First-principles data

Task: estimate the r²SCAN result for the (100) facet of hafnium copper silicide HfCuSi2 [P4/nmm] (top layer HfCuSi2, then HfCuSi2).
Answer: scalar surface stress ½ Tr f (positive if tensile) 1.0 N/m

Task: estimate the r²SCAN result for the (104) surface of Sc4Mg3Hf [P4/mmm] (ending in Sc4Mg3Hf over Sc4Mg3Hf).
Answer: scalar surface stress ½ Tr f (positive if tensile) 0.6 N/m

Task: estimate the r²SCAN result for the (100) surface of SrMg2Ag [Cmcm] (ending in SrMg2Ag over SrMg2Ag).
Answer: scalar surface stress ½ Tr f (positive if tensile) 0.6 N/m

Task: estimate the r²SCAN result for the (110) facet of scandium magnesium nitride Sc6Mg2N [Fm-3m] (top layer 2 Sc, then Sc2Mg2N).
Answer: scalar surface stress ½ Tr f (positive if tensile) 0.6 N/m

Q: What does r²SCAN give for the (01-12) facet of barium calcium ruthenium oxide Ba3CaRuO6 [R-3c] (top layer half a layer of BaCa, then O)?
A: The scalar surface stress ½ Tr f (positive if tensile) is 0.5 N/m.

Task: estimate the r2SCAN+rVV10 result for the (001) facet of monoclinic CsSnCl3 [P2_1/c] (top layer Cl, then Sn).
Answer: scalar surface stress ½ Tr f (positive if tensile) 0.1 N/m

Q: What does r²SCAN give for the (10-10) surface of La4MnOS6 [P63mc] (ending in half a plane of Mn over S)?
A: The scalar surface stress ½ Tr f (positive if tensile) is 0.2 N/m.

Q: What does r²SCAN give for the (101) facet of nickel uranium selenide NiUSe3 [Pnma] (top layer 2 Se, then U)?
A: The scalar surface stress ½ Tr f (positive if tensile) is 0.3 N/m.

Task: estimate the r²SCAN result for the (001) surface of Gd2Ni2In [Cmmm] (ending in half a plane of Gd over Ni2In).
Answer: scalar surface stress ½ Tr f (positive if tensile) 1.0 N/m

Task: estimate the r²SCAN result for the (100) facet of La-Ni-In compound LaNiIn4 [Cmcm] (top layer LaNiIn4, then LaNiIn4).
Answer: scalar surface stress ½ Tr f (positive if tensile) 1.7 N/m